[r2SCAN+rVV10] monoclinic Ba2CN2Cl2 [C2/m, no. 12]: effective mass of electrons along the crystallographic b axis = 0.61 m0, effective electron mass at 4° to the [101] direction = 0.66 m0, effective electron mass at 20° to the [10−1] direction = 0.82 m0
[r2SCAN+rVV10] monoclinic Sn2Cu2Cl7 [C2/m, no. 12]: electron mass 18° off the a-axis = 6.8 m0, effective mass of electrons along the crystallographic b axis = 15 m0, me* (18° from c*) = 44 m0
[r2SCAN+rVV10] monoclinic C8H7NS [P21, no. 4]: me* along [101] = 1.9 m0, effective mass of electrons along the crystallographic b axis = 2.0 m0, effective electron mass at 19° to the [10−1] direction = 5.7 m0
[r2SCAN+rVV10] monoclinic Mg2Sr2As3 [C2/m, no. 12]: electron mass in a direction 20° away from the perpendicular to the b–c plane = 0.39 m0, effective mass of electrons along the crystallographic b axis = 0.41 m0, electron effective mass along a direction 20° from [001] = 4.0 m0
[r2SCAN+rVV10] triclinic C22H18N4O2 [P-1, no. 2]: effective electron mass at 23° to the [101] direction = 2.0 m0, electron effective mass at 8° from the normal to the ac plane = 4.0 m0, effective electron mass at 7° to the [10−1] direction = 6.2 m0
[r²SCAN] CsCmO2 [P63/mmc]: effective mass of conduction electrons within the a–b plane = 0.45 m0, electron m* (∥ c) = 0.77 m0
[r2SCAN+rVV10] trigonal InTlGeCl6 [P312, no. 149]: effective mass of conduction electrons within the a–b plane = 1.4 m0, electron m* (∥ c) = 0.97 m0
[r2SCAN+U] Na4Sc3CrO8 [R-3m]: effective mass of conduction electrons within the a–b plane = 1.7 m0, electron m* (∥ c) = 3.5 m0
[r2SCAN+rVV10] triclinic C22H22O4 [P-1, no. 2]: effective electron mass along a direction 20° from [010] = 4.5 m0, effective electron mass at 30° to the [111] direction = 8.7 m0, effective electron mass at 17° to the [10−1] direction = 11 m0
[r²SCAN] Ti9SnO20 [C2/m]: effective mass of electrons along the crystallographic b axis = 1.5 m0, me* (29° from c*) = 2.2 m0, effective electron mass at 2° to the [10−1] direction = 3.8 m0
[r2SCAN+U] rhombohedral MnHfS3O12 [R3c, no. 161]: effective mass of conduction electrons within the a–b plane = 3.9 m0, electron m* (∥ c) = 3.0 m0
[r²SCAN] K3Mg2HgF9 [P-3m1]: effective mass of conduction electrons within the a–b plane = 0.81 m0, electron m* (∥ c) = 1.1 m0
[r2SCAN+rVV10] PbInBr2Cl [Cmcm]: electron effective mass along a = 0.25 m0, effective mass of electrons along the crystallographic b axis = 0.47 m0, electron m* (∥ c) = 2.1 m0
[r2SCAN+rVV10] monoclinic NpAg2Cs2Se4 [C2/m, no. 12]: effective mass of electrons along the crystallographic b axis = 4.5 m0, electron mass in a direction 8° away from the perpendicular to the b–c plane = 5.8 m0, electron effective mass along a direction 8° from [001] = 14 m0
[r2SCAN+U+rVV10] monoclinic SnMnRbBr5 [C2/c, no. 15]: electron effective mass along a direction 11° from [001] = 1.6 m0, effective mass of electrons along the crystallographic b axis = 1.8 m0, electron mass in a direction 11° away from the perpendicular to the b–c plane = 2.0 m0
[r2SCAN+rVV10] orthorhombic lead telluride (PbTe) [Cmcm, no. 63]: effective mass of electrons along the crystallographic b axis = 0.085 m0, electron effective mass along a = 0.66 m0, electron m* (∥ c) = 1.6 m0; vs lab value: PbTe (halite, Fm-3m): electron mass = 0.21 m_e (density-of-states)